First-principles data

## Mo5VGe2 (space group #115), neutral vanadium-on-Mo antisite (next to 4 Ge, 8 Mo and 2 V), 32-atom cell, from the pure elements
HSE06 results
remark: doubtful: it includes the strain energy of another functional's geometry
formation energy E_f: -0.63 eV

## stannite ZnCu2SiTe4 (space group #121), (1 0 2) surface plane
r2SCAN+rVV10 results
surface formation energy: 0.53 J m⁻²

## InPbRbTe3 (space group #63)
r2SCAN+rVV10 results
shortest In–Te bond length: 2.76 angstrom
shortest Pb–Te bond length: 3.23 angstrom
shortest Rb–Te bond length: 3.69 angstrom

## Co2N (space group #58)
r²SCAN results
vibrational Helmholtz energy A_vib at 50 K: 55 meV/atom
vibrational Helmholtz energy A_vib at 100 K: 53 meV/atom
vibrational Helmholtz energy A_vib at 200 K: 42 meV/atom
vibrational Helmholtz energy A_vib at 298 K: 22 meV/atom
vibrational Helmholtz energy A_vib at 600 K: -76 meV/atom
vibrational Helmholtz energy A_vib at 1000 K: -263 meV/atom

## PtRhCo8 (space group P4/m)
PBEsol+DMFT results
computed energy gap: 0.00 eV

## MoPt4 (space group I4/mmm), Ag substituting for Pt (next to 12 Pt), 5% Ag
r²SCAN results
lattice parameter a: 2.756 angstrom
length of lattice vector c: 20.15 angstrom
mean distance between the dopant and its 12 nearest neighbours: 2.829 angstrom
lattice volume change on a per-atom basis: 0.419 %

## NiIrMo (space group #11)
r²SCAN results
lattice parameter a: 4.611 angstrom
lattice constant b: 4.312 angstrom
length of lattice vector c: 4.646 angstrom
volumetric mass density: 14.34 g/cm³
mean nearest-neighbor separation: 2.585 angstrom
lattice parameter β (conventional cell): 119.6 deg

## YCO3F (space group #189)
r²SCAN results
E_above_hull: 44 meV/atom
atomization energy per atom: 6.39 eV/atom
volumetric mass density: 4.30 g/cm³

## Ir2S3O12 (space group #148)
r²SCAN results
r2SCAN E_g w/o SOC: 2.44 eV

## amorphous Nb2O5 on Ga2AsP
dielectric-dependent PBE0 results
remark: a learned potential made the glass; this method failed its lab check
computed energy gap of the insulator: 5.268 eV

## amorphous C59H20Si11O10 at 2.711 g/cm³
r2SCAN+rVV10 results
remark: a learned potential made the glass; the glass is under strong stress
harmonic specific heat at 100 K: 0.154 J g⁻¹ K⁻¹
harmonic specific heat at 150 K: 0.303 J g⁻¹ K⁻¹
harmonic specific heat at 200 K: 0.461 J g⁻¹ K⁻¹
harmonic specific heat at 250 K: 0.617 J g⁻¹ K⁻¹
harmonic specific heat at 300 K: 0.766 J g⁻¹ K⁻¹
harmonic specific heat at 400 K: 1.03 J g⁻¹ K⁻¹

## ScPd3(100) [Pm-3m] on top of Au(100) [Fm-3m], lattice match 2
r2SCAN+rVV10 results
work of separation: 3.80 J m⁻²
shortest distance across the interface: 2.83 angstrom
work function of the film minus that of the substrate: -1.10 eV